Simulation summary

crystal	space group	functional	result
Ra3Hf2O7	I4/mmm	r2SCAN	Vzz at the Hf nucleus -5.45 ×10²¹ V/m²; η of the EFG at Hf 0.00; magnitude of the Hf quadrupole coupling constant 444 MHz; max. NQR freq. (Hf) 95.1 MHz
Zr2CdIn	Cmmm	r2SCAN	Vzz at the In nucleus -14.0 ×10²¹ V/m²; η of the EFG at In 0.21; magnitude of the In quadrupole coupling constant 261 MHz; max. NQR freq. (In) 43.3 MHz
HfCuGeAs	P4/nmm	r2SCAN	Vzz at the As nucleus 9.40 ×10²¹ V/m²; η of the EFG at As 0.00; magnitude of the As quadrupole coupling constant 70.7 MHz; max. NQR freq. (As) 35.3 MHz
La5Ge2C2	Pbam	r2SCAN	Vzz at the Ge nucleus -5.46 ×10²¹ V/m²; η of the EFG at Ge 0.53; magnitude of the Ge quadrupole coupling constant 25.9 MHz; max. NQR freq. (Ge) 4.21 MHz; Vzz at the C nucleus -3.31 ×10²¹ V/m²; η of the EFG at C 0.30
Y3Pt2Zn3	P-62m	r2SCAN	Vzz at the Y nucleus 7.69 ×10²¹ V/m²; η of the EFG at Y 0.42; Vzz at the Zn nucleus 5.06 ×10²¹ V/m²; η of the EFG at Zn 0.59; magnitude of the Zn quadrupole coupling constant 14.9 MHz; max. NQR freq. (Zn) 4.23 MHz
Na5AgI6	C2/m	r2SCAN+rVV10	Vzz at the Ag nucleus -0.47 ×10²¹ V/m²; η of the EFG at Ag 0.17
K3CeSc3Se8	R-3m	r2SCAN+rVV10	Vzz at the K nucleus -1.69 ×10²¹ V/m²; η of the EFG at K 0.54; magnitude of the K quadrupole coupling constant 2.47 MHz; max. NQR freq. (K) 1.29 MHz; Vzz at the Ce nucleus 5.65 ×10²¹ V/m²; η of the EFG at Ce 0.00
K2AgTaS4	Fddd	r2SCAN+rVV10	Vzz at the K nucleus 0.79 ×10²¹ V/m²; η of the EFG at K 0.61; magnitude of the K quadrupole coupling constant 1.15 MHz; max. NQR freq. (K) 0.608 MHz; Vzz at the Ag nucleus -5.20 ×10²¹ V/m²; η of the EFG at Ag 0.20
ZnPtF6	R-3	r2SCAN	Vzz at the Zn nucleus -0.85 ×10²¹ V/m²; η of the EFG at Zn 0.00; magnitude of the Zn quadrupole coupling constant 2.51 MHz; max. NQR freq. (Zn) 0.753 MHz; Vzz at the F nucleus 22.6 ×10²¹ V/m²; η of the EFG at F 0.22
LiTl2AsBr6	R-3	r2SCAN+rVV10	Vzz at the Li nucleus 0.007 ×10²¹ V/m²; η of the EFG at Li 0.00; magnitude of the Li quadrupole coupling constant 0.0070 MHz; max. NQR freq. (Li) 0.0035 MHz; Vzz at the Tl nucleus 5.87 ×10²¹ V/m²; η of the EFG at Tl 0.00
C14H10Br2Cu2N4	C2/c	r2SCAN+rVV10	Vzz at the Cu nucleus 5.37 ×10²¹ V/m²; η of the EFG at Cu 0.71; magnitude of the Cu quadrupole coupling constant 28.6 MHz; max. NQR freq. (Cu) 15.4 MHz; Vzz at the Br nucleus 20.3 ×10²¹ V/m²; η of the EFG at Br 0.72
NiRu2	Cmcm	r2SCAN	Vzz at the Ni nucleus -1.23 ×10²¹ V/m²; η of the EFG at Ni 0.38; magnitude of the Ni quadrupole coupling constant 4.83 MHz; max. NQR freq. (Ni) 2.47 MHz; Vzz at the Ru nucleus 1.98 ×10²¹ V/m²; η of the EFG at Ru 0.18
CaV2O6	C2/m	r2SCAN	Vzz at the Ca nucleus 2.25 ×10²¹ V/m²; η of the EFG at Ca 0.39; magnitude of the Ca quadrupole coupling constant 2.22 MHz; max. NQR freq. (Ca) 0.468 MHz; Vzz at the V nucleus 4.58 ×10²¹ V/m²; η of the EFG at V 0.84
NaHoSe2	R-3m	r2SCAN+rVV10	Vzz at the Na nucleus -0.107 ×10²¹ V/m²; η of the EFG at Na 0.00; magnitude of the Na quadrupole coupling constant 0.269 MHz; max. NQR freq. (Na) 0.135 MHz; Vzz at the Se nucleus -0.009 ×10²¹ V/m²; η of the EFG at Se 0.00
La2N2Se	C2/c	r2SCAN	Vzz at the La nucleus -10.2 ×10²¹ V/m²; η of the EFG at La 0.84; magnitude of the La quadrupole coupling constant 50.6 MHz; max. NQR freq. (La) 10.0 MHz; Vzz at the N nucleus 5.11 ×10²¹ V/m²; η of the EFG at N 0.22
YCoGa2	Pnma	r2SCAN	Vzz at the Y nucleus -6.41 ×10²¹ V/m²; η of the EFG at Y 0.99; Vzz at the Co nucleus -1.81 ×10²¹ V/m²; η of the EFG at Co 0.91; magnitude of the Co quadrupole coupling constant 18.3 MHz; max. NQR freq. (Co) 3.58 MHz
CoAsP	P21/c	r2SCAN	Vzz at the Co nucleus -4.08 ×10²¹ V/m²; η of the EFG at Co 0.84; magnitude of the Co quadrupole coupling constant 41.4 MHz; max. NQR freq. (Co) 8.20 MHz; Vzz at the As nucleus -8.65 ×10²¹ V/m²; η of the EFG at As 0.39
Mg(BC4N4)2·2H2O	I-42d	r2SCAN+rVV10	Vzz at the H nucleus 3.47 ×10²¹ V/m²; η of the EFG at H 0.14; magnitude of the H quadrupole coupling constant 0.240 MHz; max. NQR freq. (H) 0.188 MHz
FrRbCu2Po2	Cm	r2SCAN+rVV10	Vzz at the Fr nucleus 8.73 ×10²¹ V/m²; η of the EFG at Fr 0.52; Vzz at the Rb nucleus -1.59 ×10²¹ V/m²; η of the EFG at Rb 0.84; magnitude of the Rb quadrupole coupling constant 5.13 MHz; max. NQR freq. (Rb) 2.85 MHz
C7H6NNaO3S2	P212121	r2SCAN+rVV10	Vzz at the Na nucleus 0.71 ×10²¹ V/m²; η of the EFG at Na 0.35; magnitude of the Na quadrupole coupling constant 1.79 MHz; max. NQR freq. (Na) 0.914 MHz; Vzz at the N nucleus 6.55 ×10²¹ V/m²; η of the EFG at N 0.33
Ni3O2(BO3)	P2/m	r2SCAN+U	Vzz at the B nucleus 2.76 ×10²¹ V/m²; η of the EFG at B 0.03; magnitude of the B quadrupole coupling constant 2.71 MHz; max. NQR freq. (B) 1.36 MHz
Sr2PrCu2GaO7	Ima2	r2SCAN+U	Vzz at the Sr nucleus -3.25 ×10²¹ V/m²; η of the EFG at Sr 0.76; magnitude of the Sr quadrupole coupling constant 24.0 MHz; max. NQR freq. (Sr) 3.80 MHz; Vzz at the Cu nucleus -11.7 ×10²¹ V/m²; η of the EFG at Cu 0.04
LaPdPt2Al2	P-3m1	r2SCAN	Vzz at the La nucleus -11.6 ×10²¹ V/m²; η of the EFG at La 0.00; magnitude of the La quadrupole coupling constant 57.9 MHz; max. NQR freq. (La) 12.4 MHz; Vzz at the Al nucleus 2.25 ×10²¹ V/m²; η of the EFG at Al 0.00
CaAg2PuCl8	P2/m	r2SCAN+U	Vzz at the Ag nucleus 4.40 ×10²¹ V/m²; η of the EFG at Ag 0.20; Vzz at the Ca nucleus -2.79 ×10²¹ V/m²; η of the EFG at Ca 0.58; magnitude of the Ca quadrupole coupling constant 2.75 MHz; max. NQR freq. (Ca) 0.568 MHz
Ca2BiAs	P4/mmm	r2SCAN+rVV10	Vzz at the Ca nucleus -0.38 ×10²¹ V/m²; η of the EFG at Ca 0.00; magnitude of the Ca quadrupole coupling constant 0.370 MHz; max. NQR freq. (Ca) 0.079 MHz; Vzz at the Bi nucleus -73.8 ×10²¹ V/m²; η of the EFG at Bi 0.00
Ba2UO2N2	I4/mmm	r2SCAN	Vzz at the Ba nucleus -10.7 ×10²¹ V/m²; η of the EFG at Ba 0.00; magnitude of the Ba quadrupole coupling constant 60.8 MHz; max. NQR freq. (Ba) 30.4 MHz; Vzz at the U nucleus -9.69 ×10²¹ V/m²; η of the EFG at U 0.00
Ba4Ta3VO12	Im-3m	r2SCAN+U	Vzz at the Ba nucleus -2.32 ×10²¹ V/m²; η of the EFG at Ba 0.00; magnitude of the Ba quadrupole coupling constant 13.2 MHz; max. NQR freq. (Ba) 6.61 MHz; Vzz at the Ta nucleus -30.3 ×10²¹ V/m²; η of the EFG at Ta 0.00
Pr4N2Se3	C2/c	r2SCAN	Vzz at the N nucleus 0.88 ×10²¹ V/m²; η of the EFG at N 0.32; magnitude of the N quadrupole coupling constant 0.435 MHz; max. NQR freq. (N) 0.360 MHz
RaZn2As2	I4/mmm	r2SCAN	Vzz at the As nucleus -0.85 ×10²¹ V/m²; η of the EFG at As 0.00; magnitude of the As quadrupole coupling constant 6.41 MHz; max. NQR freq. (As) 3.21 MHz
PdPt4Ag4	I4/mmm	r2SCAN	Vzz at the Pd nucleus -1.57 ×10²¹ V/m²; η of the EFG at Pd 0.00; magnitude of the Pd quadrupole coupling constant 25.1 MHz; max. NQR freq. (Pd) 7.52 MHz; Vzz at the Ag nucleus 1.52 ×10²¹ V/m²; η of the EFG at Ag 0.75
monoclinic sodium yttrium chloride	P21/c	r2SCAN+rVV10	Vzz at the Y nucleus -1.30 ×10²¹ V/m²; η of the EFG at Y 0.78
Ag2MgSnTe4	I-42m	r2SCAN+rVV10	Vzz at the Ag nucleus -1.66 ×10²¹ V/m²; η of the EFG at Ag 0.00; Vzz at the Mg nucleus 0.34 ×10²¹ V/m²; η of the EFG at Mg 0.00; magnitude of the Mg quadrupole coupling constant 1.62 MHz; max. NQR freq. (Mg) 0.485 MHz